Simulation summary

formula & space group & method & unit-cell volume [Å³] & number of formula units Z \\
\hline
Pb₃S₂Te & No. 139 & PBE & 359.6 & 2 \\